With r2SCAN, we obtain for A15 Ti3Sb a ΔE_hull of 0.0 meV per atom, an E_coh per atom of 4.59 eV atom⁻¹, a density of states at the Fermi level of 0.64 per eV per atom, a bare Sommerfeld coefficient of 6.00 mJ/(mol K²), a density ρ of 6.17 g/cm3 and a heat of formation with spin-orbit effects included of -0.442 eV atom⁻¹.